Formula; Space group; Method; Remark; Result
Mg5HfTa2N8; P-1; HSEsol; -; cell volume V (16 atoms) 165.4 Å³
CaZnGe; P6_3/mmc; AM05; -; cell volume V (Z = 2) 126.7 Å³
SrMo2N3; Cmmm; r2SCAN+rVV10; -; "cell volume V (12 atoms) 163.8 Å³; volume per atom 13.65 Å³"
moncheite (PtTe2); -; optB86b-vdW; -; "cell volume V 75.16 Å³; number of atoms in the cell 3; volume per atom 25.05 Å³"
InGaO3; C2/m; SevenNet-0 (machine-learned potential); -; "cell volume V (20 atoms) 242.0 Å³; volume per atom 12.10 Å³"
K2PdH3Cl; Amm2; SCAN; -; cell volume V (14 atoms) 260.5 Å³
W4Ta7Mo5; P-43m; PET-OMat-S (machine-learned potential); -; "cell volume V 269.1 Å³; number of formula units Z 1"
Bi3SeS2; P-3m1; r2SCAN+D4; -; "cell volume V 344.2 Å³; number of atoms in the cell 12"
cubic Rb2SiF6; Fm-3m; DFT-LDA; -; "cell volume V 537.3 Å³; number of atoms in the cell 36; volume per atom 14.93 Å³"
MnS; Fm-3m; BLYP; not the ground state; "cell volume V (8 atoms) 145.9 Å³; volume per atom 18.24 Å³"
IrRhSn4; P4/mmm; r²SCAN; -; cell volume V (Z = 1) 128.4 Å³
RuSnSi2As5; Pca2_1; r2SCAN+rVV10; -; "cell volume V 1473 Å³; number of formula units Z 8"